Q: What does r2SCAN give for a (110) slab of Ti8O9 (C2/m)?
A: The workfunction is 1.7 eV.

Task: estimate the r2SCAN result for Nb on the Hf site in a sheet of ordered Hf0.5Ti0.5S2 (on 1 of 6 sublattice sites) (remark: doubtful).
Answer: workfunction 5.6 eV

Task: estimate the r2SCAN result for a (0001) slab of TaRu7 (P-6m2) (top layer 4 Ru, then TaRu3).
Answer: workfunction 4.7 eV

Q: What does r2SCAN give for the (011) surface of YSc5In6 (Immm) (ending in Sc over In, Sc, In, Sc, In, Sc and In)?
A: The workfunction is 3.3 eV.

Q: What does r2SCAN give for a (010) slab of ScHf2Sb (Cmcm)?
A: The workfunction is 2.8 eV.

Task: estimate the r2SCAN result for a (100) slab of Ti2Co2Ir2GaAl (P-4m2) (top layer TiCoIrAl, then TiCoIrGa).
Answer: workfunction 4.6 eV

Task: estimate the r2SCAN result for a (0001) slab of ordered Hf0.5Ti0.5As (P6_3mc) (top layer a half-occupied layer of Ti, then As).
Answer: workfunction 2.7 eV

Q: What does PBEsol give for a sheet of HfZrTi2Se8 (-0.5% uniaxial strain in its plane, at right angles to a shortest lattice vector)?
A: The workfunction is 5.3 eV.

Task: estimate the r2SCAN result for a (10-10) slab of YbAgSi (P-62m) (top layer YbAgSi, then Ag).
Answer: workfunction 3.6 eV

Q: What does r2SCAN+D3(BJ) give for a (001) slab of MoRu6Al5 (Immm) (film thickness 12.7 Å)?
A: The workfunction is 4.7 eV.

Q: What does r2SCAN give for a (001) slab of NdOs4B4 (P4_2/n) (top layer Os2B2, then Nd)?
A: The workfunction is 4.3 eV.

Task: estimate the r2SCAN result for a (101) slab of ScZrIr2 (P4/mmm).
Answer: workfunction 3.8 eV

Q: What does r2SCAN+rVV10 give for the (20-3) surface of Hg8In (C2/m)?
A: The workfunction is 4.3 eV.

Task: estimate the r2SCAN result for a (100) slab of La12Ni6Ga (Im-3) (spin-restricted).
Answer: workfunction 3.0 eV

Task: estimate the r2SCAN result for a (100) slab of Pd2Ni2Zn3 (R-3m) (film thickness 10.0 Å).
Answer: workfunction 4.4 eV

Task: estimate the r2SCAN result for a (100) slab of HfZr2FeCu2Al3 (Amm2) (top layer Cu2Al3, then HfZr2Fe).
Answer: workfunction 4.5 eV

Task: estimate the PBEsol result for the (100) surface of Sc3AsTe (P21/m) (19.2 Å film).
Answer: workfunction 2.7 eV

Q: What does r2SCAN give for a (10-10) slab of MgCr6P4 (P-6m2) (top layer a half-occupied layer of Mg, then 2 Cr)?
A: The workfunction is 3.8 eV.

Q: What does r2SCAN give for the (11-20) surface of CrGa (R-3m) (ending in 2 Ga over 2 Cr)?
A: The workfunction is 4.6 eV.

Task: estimate the r2SCAN result for a (001) slab of SrPdSnGe2 (I4mm) (top layer Sr, then Sn).
Answer: workfunction 2.4 eV

Q: What does r2SCAN give for a (001) slab of Ca5AuZn2 (I4/mcm) (top layer a half-occupied layer of Au, then 2 Ca)?
A: The workfunction is 3.0 eV.

Q: What does r2SCAN+rVV10 give for a (001) slab of ordered Hf0.5Ti0.5N (I4_1/amd) (film thickness 6.5 Å)?
A: The workfunction is 2.4 eV.

Task: estimate the r2SCAN result for a (100) slab of Ca2PdAuAl4 (Amm2) (top layer a half-occupied layer of CaAu, then Al).
Answer: workfunction 3.1 eV

Task: estimate the BEEF-vdW result for a (101) slab of Y2ScTe2 (P4/mbm) (film thickness 12.4 Å).
Answer: workfunction 3.5 eV

Q: What does r2SCAN give for a (11-20) slab of MnFe4Ga (P3m1)?
A: The workfunction is 4.5 eV.

Q: What does r2SCAN give for the (001) surface of BaSr2FeO5 (Immm) (ending in Sr over O)?
A: The workfunction is 1.1 eV.

Q: What does r2SCAN give for a (10-10) slab of WB4 (P6_3/mmc) (film thickness 5.1 Å)?
A: The workfunction is 4.5 eV.

Q: What does r2SCAN+rVV10 give for the (10-11) surface of SnBi3 (R-3m) (ending in 2 Bi over SnBi)?
A: The workfunction is 4.2 eV.

Task: estimate the r2SCAN result for a (001) slab of LaMgPdGe2 (I-4m2) (top layer a half-occupied layer of Ge, then MgPd).
Answer: workfunction 4.3 eV

Q: What does r2SCAN give for a (110) slab of cubic antiperovskite Mn3InN?
A: The workfunction is 3.9 eV.

Q: What does PBEsol give for a (131) slab of Pt4CuAl (Cmmm)?
A: The workfunction is 5.4 eV.

Q: What does HSE12s give for a (101) slab of La4YGa5 (P4/mmm) (film thickness 7.2 Å)?
A: The workfunction is 3.3 eV.